Simulation summary

Compound & Symmetry & System & Method & Result \\
\hline
LiBeSb & F$\bar{4}$3m, cubic & temperature: 300, grain: 50 & Boltzmann equation in r2SCAN & lattice thermal conductivity (κ$_{xx}$ + κ$_{yy}$ + κ$_{zz}$)/3 at 300 K (r2SCAN, BTE) 10.11 W/(m·K); lattice thermal conductivity κ$_L$ at 300 K with 50 nm grains (r2SCAN) 5.0 W/(m·K) \\
Ga$_2$HfSe$_4$ & P$\bar{3}$m1, trigonal & temperature: 300 & Boltzmann equation in r2SCAN+D4 & lattice thermal conductivity (κ$_{xx}$ + κ$_{yy}$ + κ$_{zz}$)/3 at 300 K (r2SCAN, BTE) 9.41 W/(m·K) \\